When Ta₃NbGa₂C₂ [P3m1] is calculated with r2SCAN, the mean Bader charge (Ta) is 1.35 e, the mean Bader charge (Nb) is 1.26 e, the mean Bader charge (Ga) is -0.68 e and the mean Bader charge (C) is -1.97 e.
We ran r2SCAN on Mn₄Ni₁₅Zn [P4/mmm] and found that its mean Bader charge (Mn) is 0.68 e, its mean Bader charge (Ni) is -0.20 e and its mean Bader charge (Zn) is 0.31 e.
When CsTi2Br7 [P21/m] is calculated with r2SCAN+U+rVV10, the mean Bader charge (Cs) is 0.87 e, the mean Bader charge (Ti) is 1.79 e and the mean Bader charge (Br) is -0.64 e.
When MnIrZnGa [F-43m] is calculated with r2SCAN, the mean Bader charge (Mn) is 0.73 e, the mean Bader charge (Ir) is -1.40 e, the mean Bader charge (Zn) is 0.31 e and the mean Bader charge (Ga) is 0.36 e.
We ran r2SCAN+rVV10 on Ba₅AlI₅ [C2/m] and found that its mean Bader charge (Ba) is 1.27 e, its mean Bader charge (Al) is -2.12 e and its mean Bader charge (I) is -0.85 e.
We ran r2SCAN on LaRhSi2 [Pnma] and found that its mean Bader charge (La) is 1.49 e, its mean Bader charge (Rh) is -1.03 e and its mean Bader charge (Si) is -0.23 e.
When WMoSe₄ [P3̄m1] is calculated with r2SCAN+rVV10, the mean Bader charge (W) is 1.17 e, the mean Bader charge (Mo) is 1.06 e and the mean Bader charge (Se) is -0.56 e.
We ran r2SCAN on NaYF4 [P4/mmm] and found that its mean Bader charge (Na) is 0.91 e, its mean Bader charge (Y) is 2.41 e and its mean Bader charge (F) is -0.83 e.
We ran r2SCAN+rVV10 on RuSn₆Bi₂ [P6̄2m] and found that its mean Bader charge (Ru) is -0.88 e, its mean Bader charge (Sn) is 0.16 e and its mean Bader charge (Bi) is -0.03 e.
We ran r2SCAN on Ni₈Pt [I4/mmm] and found that its mean Bader charge (Ni) is 0.09 e and its mean Bader charge (Pt) is -0.68 e.
When ScSi₄B₁₈C [C2/m] is calculated with r2SCAN, the mean Bader charge (Sc) is 1.77 e, the mean Bader charge (Si) is 1.08 e, the mean Bader charge (B) is -0.25 e and the mean Bader charge (C) is -1.62 e.
When DyCd [Pm3̄m] is calculated with r2SCAN, the mean Bader charge (Dy) is 1.37 e and the mean Bader charge (Cd) is -1.37 e.
We ran r2SCAN+rVV10 on C₁₀H₁₂I₂N₂ [P1̄] and found that its mean Bader charge (C) is 0.05 e, its mean Bader charge (H) is 0.27 e, its mean Bader charge (N) is -1.17 e and its mean Bader charge (I) is -0.70 e.
We ran r2SCAN on CsCl-type CsAu [Pm-3m] and found that its mean Bader charge (Cs) is 0.77 e and its mean Bader charge (Au) is -0.77 e.
We ran r2SCAN+rVV10 on C16H10ClCuN5O [P-1] and found that its mean Bader charge (Cu) is 1.11 e, its mean Bader charge (C) is 0.18 e, its mean Bader charge (O) is -1.19 e, its mean Bader charge (N) is -0.67 e, its mean Bader charge (H) is 0.09 e and its mean Bader charge (Cl) is -0.28 e.
We ran r2SCAN on Hf5NbIn2 [I4/mmm] and found that its mean Bader charge (Hf) is 0.46 e, its mean Bader charge (Nb) is -0.56 e and its mean Bader charge (In) is -0.87 e.